Calculated properties

r²SCAN gives the (100) face of cubic Co2NbGa [Fm-3m] (a half-occupied layer of Co termination above NbGa) a moment within spheres of topmost atoms (Co) of 1.04 μB.